First-principles data

compound & space group & theory & result \\
\hline
Ni$_{2}$AuGa & Cmmm & r2SCAN & cell volume V 104.5 Å³; number of atoms in the cell 8; volume per atom 13.06 Å³ \\
RbCdIrCl$_{6}$ & C2 & r2SCAN & unit cell volume 536.9 Å³; number of atoms in the cell 18 \\
Zr5Co2Bi2 & Cmce & r2SCAN & volume of the conventional unit cell 783.7 Å³; number of atoms in the cell 36 \\
In$_{2}$GaP$_{3}$ & P3m1 & GFN1-xTB (tight binding) & unit cell volume 149.2 Å³; number of atoms in the cell 6 \\
NaSi$_{2}$H & P3m1 & r2SCAN+rVV10 & cell volume (Z = 1) 68.48 Å³ \\
HfNbNi$_{6}$ & P$\bar{6}$m2 & MACE-MPA-0 (machine-learned potential) & unit-cell volume 101.4 Å³; number of atoms in the cell 8 \\
CrAl3O6 & R3 & MACE-MPA-0 (machine-learned potential) & conventional cell volume (hexagonal axes) 274.0 Å³; number of formula units Z 3 \\
high quartz (SiO$_{2}$) & - & PET-OMAD-S (machine-learned potential) & cell volume V 124.7 Å³; number of atoms in the cell 9; volume per atom 13.86 Å³ \\
Ga$_{2}$AlP$_{2}$As & P$\bar{3}$m1 & r2SCAN & cell volume (Z = 1) 103.7 Å³ \\
CaLi$_{2}$ & I4/mmm & PET-OMAD-S (machine-learned potential) & volume of the conventional unit cell (Z = 2) 162.3 Å³ \\
NaBrF$_{2}$ & I$\bar{4}$2d & r2SCAN & unit-cell volume 533.8 Å³; number of atoms in the cell 32; volume per atom 16.68 Å³ \\
GdMoC$_{2}$ & Pnma & r2SCAN & unit cell volume 212.3 Å³; number of formula units Z 4; volume per atom 13.27 Å³ \\